DFT results

CsNpCl6 (R-3m) by r2SCAN+rVV10 => unit cell volume (hexagonal axes, Z = 3) 805.9 Å³
monoclinic TiGeSe$_6$ (No. 12) by r2SCAN+rVV10 => volume of the conventional unit cell (32 atoms) 751.7 Å³
SnGePb5Si (P222) by r²SCAN => conventional cell volume (Z = 1) 283.8 Å³
rhombohedral Nb$_3$Mo$_3$SiGe (No. 146) by HISS => unit cell volume (hexagonal axes) 369.8 Å³, number of atoms in the cell 24, volume per atom 15.41 Å³
triclinic IrSbTe$_4$ (No. 1) by r2SCAN+rVV10 => conventional cell volume 2038 Å³, number of atoms in the cell 72
tetragonal Bi$_5$CN$_4$ (No. 87) by r²SCAN (remark: doubtful: it relaxed to a cell whose proportions differ from the given one's by over 8%) => unit cell volume 361.0 Å³, number of formula units Z 2
rhombohedral Ru$_2$PtNi$_2$Si$_{10}$ (No. 160) by PET-OMat-S (machine-learned potential) => unit cell volume (hexagonal axes) 662.4 Å³, number of formula units Z 3
chalcostibite copper antimony disulphide (No. 62) by HSEsol => cell volume V (16 atoms) 322.4 Å³
orthorhombic lithium tetrahydridogallate (No. 31) by r²SCAN => unit-cell volume 127.1 Å³, number of atoms in the cell 12, volume per atom 10.59 Å³
orthorhombic HfSiCSn (No. 25) by PET-OMAD-S (machine-learned potential) => volume of the unit cell (Z = 1) 71.62 Å³
hexagonal cobalt monoselenide (No. 194) by r²SCAN => cell volume V (Z = 2) 57.57 Å³
hexagonal Hf$_2$FeCo$_3$ (No. 194) by PBEsol => cell volume (Z = 2) 156.1 Å³
Hf2TiCN2 (I4/mmm) by PBEsol => cell volume (Z = 2) 132.0 Å³
Hf2CN (Pmm2) by PBEsol => cell volume V (16 atoms) 188.3 Å³, volume per atom 11.77 Å³
monoclinic Si$_5$C$_2$Ge$_3$ (No. 8) by MACE-MPA-0 (machine-learned potential) => cell volume V 324.9 Å³, number of formula units Z 2, volume per atom 16.24 Å³
rock-salt magnesium sulphide (No. 225) by PBE+D3(BJ) => unit cell volume 136.9 Å³, number of formula units Z 4